{"formula": "VMn3O6", "sg": "R3, #146", "xc": "r²SCAN+U", "cell volume (hexagonal axes) [Å³]": 312.6, "number of atoms in the cell": 30}
{"formula": "ordered Mg0.75Zn0.25O", "sg": "P4/mmm, #123", "xc": "PBEsol", "cell volume [Å³]": 75.57, "number of atoms in the cell": 8}
{"formula": "TiSnS3Se", "sg": "P3m1", "xc": "PBE+D3(BJ)", "cell volume [Å³]": 126.2, "number of atoms in the cell": 6, "volume per atom [Å³]": 21.03}
{"formula": "Rh3Mg2Ce", "sg": "P-3m1, #164", "xc": "r2SCAN", "cell volume (6 atoms) [Å³]": 100.8}
{"formula": "KHI2", "sg": "I4/mcm, #140", "xc": "r²SCAN+D3(BJ)", "cell volume (16 atoms) [Å³]": 536.7, "volume per atom [Å³]": 33.54}
{"formula": "TiMoN2", "sg": "P-6m2", "xc": "MACE-MPA-0 (machine-learned potential)", "cell volume (Z = 1) [Å³]": 39.07}
{"formula": "IrO2", "sg": "P42/mnm", "xc": "PET-OMAD-S (machine-learned potential)", "cell volume [Å³]": 63.15, "number of formula units Z": 2}
{"formula": "TiHf2Se4Te2", "sg": "P3m1, #156", "xc": "rev-vdW-DF2", "cell volume [Å³]": 226.3, "number of formula units Z": 1}
{"formula": "YGe2", "sg": "P6/mmm, #191", "xc": "PBE", "cell volume (Z = 1) [Å³]": 65.91, "volume per atom [Å³]": 21.97}
{"formula": "Al2RuMnMg2", "sg": "Cmmm, #65", "xc": "N12", "cell volume (12 atoms) [Å³]": 213.2, "volume per atom [Å³]": 17.77}
{"formula": "Cu2PtSi", "sg": "P1", "xc": "r2SCAN", "cell volume [Å³]": 255.2, "number of formula units Z": 5}
{"formula": "zinc-blende GeC", "sg": "F-43m", "xc": "HSE06", "cell volume [Å³]": 94.88, "number of atoms in the cell": 8}
{"formula": "Ge3Sn3Si2", "sg": "Cm", "xc": "r2SCAN", "cell volume [Å³]": 419.8, "number of formula units Z": 2, "volume per atom [Å³]": 26.24}
{"formula": "La5Si3", "sg": "I4/mcm, #140", "xc": "revTPSS", "cell volume [Å³]": 869.8, "number of formula units Z": 4}
{"formula": "C14H15N3O3", "sg": "P-1, #2", "xc": "r²SCAN+rVV10", "cell volume (70 atoms) [Å³]": 606.9, "volume per atom [Å³]": 8.670}
{"formula": "ZrP3", "sg": "Pnma, #62", "xc": "r2SCAN", "cell volume (Z = 4) [Å³]": 269.0}
{"formula": "NiCaO3", "sg": "R-3c, #167", "xc": "PET-OMAD-S (machine-learned potential)", "cell volume (hexagonal axes, Z = 6) [Å³]": 298.4}
{"formula": "AuCuCsS2", "sg": "Cmme, #67", "xc": "r²SCAN+rVV10", "cell volume (20 atoms) [Å³]": 495.8}
{"formula": "Co9MnTa6Si2", "sg": "P-3m1, #164", "xc": "r2SCAN", "cell volume (18 atoms) [Å³]": 226.4}
{"formula": "L12 Fe3Pt", "sg": "Pm-3m", "xc": "PBE", "cell volume (4 atoms) [Å³]": 52.16}
{"formula": "Sn2H3Br", "sg": "Cmcm, #63", "xc": "r²SCAN+rVV10", "cell volume (24 atoms) [Å³]": 434.4}
{"formula": "RuSi2", "sg": "Fm-3m, #225", "xc": "LDA", "cell volume (Z = 4) [Å³]": 175.3}
{"formula": "AcPaO4", "sg": "R-3m", "xc": "r²SCAN+rVV10", "cell volume (hexagonal axes, 36 atoms) [Å³]": 545.0}
{"formula": "AlAg6", "sg": "R-3, #148", "xc": "EAM (force field)", "cell volume (hexagonal axes, 21 atoms) [Å³]": 355.9}
{"formula": "LiSbSe2", "sg": "Cm, #8", "xc": "PET-OMAD-S+D3(BJ) (machine-learned potential)", "cell volume [Å³]": 173.6, "number of formula units Z": 2}
{"formula": "PdPt2P6", "sg": "P21/c", "xc": "r²SCAN+rVV10", "cell volume [Å³]": 560.5, "number of formula units Z": 4, "volume per atom [Å³]": 15.57}
{"formula": "VTaCuO6", "sg": "P1, #1", "xc": "PBEsol", "remark": "not the ground state; doubtful: the cells may differ in a second way, such as a distortion that only some of them made, so their differences needn't come from the stated change", "cell volume [Å³]": 103.8, "number of formula units Z": 1}
{"formula": "MoZrS4", "sg": "Pmmn, #59", "xc": "LDA", "cell volume (Z = 2) [Å³]": 221.7}
{"formula": "GaZnAgSe3", "sg": "Cm, #8", "xc": "r²SCAN+rVV10", "cell volume [Å³]": 285.7, "number of atoms in the cell": 12}
{"formula": "ScLaSbTe", "sg": "R3m, #160", "xc": "MS1", "cell volume (hexagonal axes, Z = 3) [Å³]": 356.2}
{"formula": "otavite (cadmium(II) carbonate)", "sg": "R-3c, #167", "xc": "optB88-vdW", "cell volume (hexagonal axes, 30 atoms) [Å³]": 349.8}
{"formula": "bilayer Ruddlesden–Popper La-327", "sg": "Cmcm, #63", "xc": "PBE+U", "cell volume [Å³]": 621.6, "number of atoms in the cell": 48, "volume per atom [Å³]": 12.95}